Calculated properties

| Crystal | Space group | Theory | m*e along the lightest axis [m₀] | Heaviest principal electron mass [m₀] | Vertical energy gap from the conduction band edge to the next band up [eV] | Smallest splitting between the lowest and next conduction bands near the conduction band minimum [eV] | Absolute CBM offset between spin channels [eV] | Smallest principal effective mass of holes [m₀] |
|---|---|---|---|---|---|---|---|---|
| Cu3VSe2S2 | Cmm2 | DFT (r2SCAN) | 1.96 | 2.31 | 0.28 | 0.08 | 0.00 | 0.80 |